{"formula": "Mg8Rh4B", "sg": "Fd-3m", "xc": "r2SCAN meta-GGA", "electron-phonon resistivity at 300 K [micro-ohm cm]": 31.0}
{"formula": "NbCo7", "sg": "Fm-3m", "xc": "DFT (PBEsol)", "heat of formation [eV per atom]": 0.00}
{"formula": "MgCd2ZnS4", "sg": "P-42m", "case": "using the MgCd2ZnSe4 cell parameters", "xc": "HSEsol", "calculated energy gap [eV]": 2.32}
{"formula": "B2 nickel titanium", "sg": "Pm-3m", "measured": "bulk modulus = 140 GPa (B2)", "xc": "rev-vdW-DF2", "K0 [GPa]": 169}
{"formula": "Sr5Zn3", "sg": "P4/mmm", "xc": "r2SCAN meta-GGA", "hyperbolic window width [eV]": 0.00, "average imaginary part of the interband relative permittivity (800–2500 nm)": 25}
{"formula": "Ca3AgAl8", "sg": "R3m", "xc": "r2SCAN meta-GGA", "intraband plasma frequency [eV]": 5.04, "vF,rms [×10⁵ m/s]": 6.25, "bulk resistivity × electron mean free path [×10⁻¹⁶ Ω m²]": 13.1, "plasma frequency along the direction where it is lowest [eV]": 4.43, "ħω_p (max) [eV]": 5.32, "product of bulk resistivity and mean free path (ρ0λ) along the optimal axis [×10⁻¹⁶ Ω m²]": 11.9}
{"formula": "scheelite-type scandium orthovanadate", "xc": "r2SCAN meta-GGA", "electronic dielectric constant": 5.53, "lattice contribution to the static dielectric constant": 16.2, "optical index n": 2.35, "birefringence": 0.166, "reflectivity below the band gap": 0.163, "optical polarizability [Å³ per formula unit]": 8.98}
{"formula": "TiSi2P4", "sg": "R3m", "xc": "r2SCAN meta-GGA", "volume [Å3/atom]": 19.9}
{"formula": "Rb2AmO4", "sg": "I4/mmm", "xc": "r2SCAN shifted to the HSE06 gap", "refractive index extrapolated to infinite wavelength": 2.12, "electronic dielectric constant": 4.49, "index of refraction n for 589 nm light": 2.52, "birefringence Δn at long wavelengths": 0.326, "birefringence at a wavelength of 589 nm": 0.977, "lowest photon energy with direct absorption coefficient α_dir ≥ 1 μm⁻¹ [eV]": 2.00}
{"formula": "HfRh3Al2", "sg": "P4/mmm", "xc": "r2SCAN meta-GGA", "DOS at the Fermi level (SOC included) [per eV per atom]": 0.34, "atomisation energy per atom including spin-orbit effects [eV per atom]": 5.89}
{"formula": "rhombohedral YOF", "sg": "R-3m", "case": "Zr on Y's site", "xc": "HSE06 hybrid DFT", "(0/+) CTL above the VBM [eV]": 5.56, "(0/+) CTL below the CBM [eV]": 1.08, "(-/0) CTL above the VBM [eV]": 6.00, "(-/0) CTL below the CBM [eV]": 0.64, "(2-/-) CTL above the VBM [eV]": 6.38, "(2-/-) CTL below the CBM [eV]": 0.26}
{"formula": "VCu3Au4", "sg": "Pmma", "xc": "r2SCAN meta-GGA", "distance between the nearest copper and gold atoms [Å]": 2.69, "distance between the nearest vanadium and gold atoms [Å]": 2.74}
{"formula": "RuAsTe", "sg": "P2_1/c", "xc": "r2SCAN meta-GGA", "r2SCAN high-frequency relative permittivity": 18.05}
{"formula": "Hf6ZnSb2", "sg": "P-62m", "xc": "r2SCAN meta-GGA", "Hf-5d N(EF) per eV per Hf atom": 0.51, "Zn-3d N(EF) per eV per Zn atom": 0.022, "Sb-5s N(EF) per eV per Sb atom": 0.004, "Sb-5p N(EF) per eV per Sb atom": 0.053}
{"formula": "AgCuSiTe3", "sg": "Cc", "case": "temperature: 600, bands: hse06, carriers: holes, doping: 19", "xc": "perturbation theory (r2SCAN)", "ion-clamped dielectric constant passed to AMSET": 12.9}
{"formula": "KCu4Se3", "sg": "P4/mmm", "xc": "r2SCAN meta-GGA", "density [g/cm^3]": 5.67, "energy relative to competing phases [meV per atom]": 13, "cohesive energy Ec [eV per atom]": 3.45, "density of states at the Fermi level [per eV per atom]": 0.37}